Cd2Sn3O8 (space group C2/m) was studied in DFT-r2SCAN, where its electrons per atom (filled shells, O 2p) equals 5.1 and its band centre from the valence band top (filled shells, O 2p) equals -2.13 eV. Within r2SCAN+rVV10, HfO₂-ZrO₂-Al₂O₃-TiO₂ glass (molar ratio 54.8:26.9:7.5:10.8) (remark: a learned potential made the glass) is found to have an electronic dielectric constant of 4.48 and a static dielectric constant of 20.2. Fe2IrPt9 (space group P4/mmm) was studied in DFT-r2SCAN, where its sizes of spin moments (with spin-orbit coupling, Fe) equals 3.54 μB. Ag2Cu2TeO6 (space group C2/m) (at 600 K) was studied in DFT-r2SCAN, where its lattice thermal conductivity within one 100 nm grain (a) equals 1.8 W/(m K), its lattice thermal conductivity within one 100 nm grain (b) equals 3.2 W/(m K) and its lattice thermal conductivity within one 100 nm grain (c) equals 2.4 W/(m K).